Calculated properties

Crystal & Symmetry & Functional & Result \\
\hline
K2PbPaS4 & P2/m & r²SCAN+rVV10 & protactinium 5f occupation number per atom 1.8; normalized first moment of the occupied Pa 5f projected density of states about the VBM -1.19 eV; sulfur 3p occupation number per atom 4.8; normalized first moment of the occupied S 3p projected density of states about the VBM -3.34 eV \\
MgAg5Zn4 & P4/mmm & DFT (r2SCAN) & silver 4d occupation number per atom 9.9; normalized first moment of the occupied Ag 4d projected density of states about EF -5.40 eV; zinc 3d occupation number per atom 10; normalized first moment of the occupied Zn 3d projected density of states about EF -7.83 eV \\